DFT results

r2SCAN+rVV10 gives CoP2 in #14 a ΔE_f of -0.5 eV per atom.
DFT (r2SCAN) predicts that HfPt2Zn in Pmmn has an elastic stiffness constant C11 of 315 GPa, an elastic stiffness constant C12 of 98.2 GPa, an elastic stiffness constant C13 of 176 GPa, an elastic stiffness constant C22 of 373 GPa, an elastic stiffness constant C23 of 126 GPa and an elastic stiffness constant C33 of 307 GPa.
DFT (r2SCAN) predicts that LaCrS3 in #62 (evaluated at temperature T = 600 K) has a median v_g (heat carriers, lowest-κ direction) of 2.0 km s⁻¹ and a median lifetime of phonons carrying heat along the worst-conducting direction of 6.9 ps.
DFT (r2SCAN) predicts that Ca2MgPt4Ga3 in P-4m2 has an electronic DOS at the Fermi energy of 0.35 per eV per atom.
DFT (r2SCAN) predicts that Cs2TlAlF6 in #225 has an energy separation between the two highest valence bands of 0.99 eV.
hybrid DFT (HSE06) predicts that HfZr4Ga in #123 has a calculated electronic band gap of 0.0 eV.
DFT (r2SCAN) gives TlMoO2(PO4) in #70 (remark: without LO-TO splitting) a top zone-centre optical mode of 1141 1/cm.
DFT (r2SCAN) gives Pt2SbS4 in I41/a a bulk modulus K of 91 GPa.